ScZrTiIn in P4/nmm
functional: r2SCAN meta-GGA
ωp: 1.73 eV
Fermi-surface rms average of vF: 1.69 ×10⁵ m/s
ρλ: 30.1 ×10⁻¹⁶ Ω m²
minimum plasma energy ħω_p: 1.68 eV
plasma frequency along the direction where it is highest: 1.81 eV
product of resistivity and electron mean free path along the most favourable axis: 27.2 ×10⁻¹⁶ Ω m²

Ca3AsBr3 in Pm-3m, cubic, holes in the valence band
functional: r²SCAN + SOC
Seebeck coefficient (1e+18 cm⁻³ doping, 300 K): 457 uV/K
Seebeck coefficient (1e+19 cm⁻³ doping, 300 K): 263 uV/K
Seebeck coefficient (1e+20 cm⁻³ doping, 300 K): 102 uV/K
Seebeck coefficient (1e+21 cm⁻³ doping, 300 K): 40 uV/K

Hf3TaN4 in Pmm2, neutral C interstitial, 32-atom cell, from the pure elements
functional: r2SCAN meta-GGA
formation energy E_f: 4.00 eV

BiSb3Te6 in R3m
functional: HSE06 + SOC
intrinsic a-axis thermopower at room temperature: 103 uV/K
intrinsic a-axis thermopower at 600 K: 49 uV/K

ScMgIn in P63/mmc, hexagonal
functional: r2SCAN meta-GGA
volume-normalized absorption cross section of a small nanosphere in water (400–700 nm): 16 μm²/μm³
volume-normalized absorption cross section of a small nanosphere in water (700–1350 nm): 5.9 μm²/μm³

Y5Zr3Ni16As12 in P-62m, hexagonal, (11-20) surface plane, outermost layer 2 Ni, subsurface 2 Y
functional: r2SCAN meta-GGA
E_vac − EF: 3.65 eV

Ba5PtN in C2/c, monoclinic
functional: r2SCAN meta-GGA
worst-axis ρ0λ: 115 ×10⁻¹⁶ Ω m²
transport spin polarization: -4 %

Mg2Pt3As in R-3m, rhombohedral
functional: r2SCAN meta-GGA
remark: metallic, and in good metals electrons carry most of the heat
B/G: 2.55
compressional wave velocity: 4.46 km/s
shear wave velocity: 2.26 km/s
mean sound speed: 2.54 km/s
Debye characteristic temperature: 295 K
minimum lattice thermal conductivity: 0.76 W/mK

Al8P5Sb3 in Amm2, orthorhombic
functional: mTASK
remark: doubtful
electron effective mass: 0.30 m0

Ca5(PO4)3 in P63/m
functional: r2SCAN meta-GGA
L* value: 35
a* value: 2
color parameter b*: -14
C*: 14

GaAlO2 in R-3m
functional: r2SCAN meta-GGA
volume: 10.3 Å^3/atom

LiNbO3-type LiTaO3, applied [0001]–[11-20] shear of +1.12%
functional: PBEsol0
computed Eg: 5.97 eV
lab value: unstrained LiTaO3 (R3c): band gap = 4.7 eV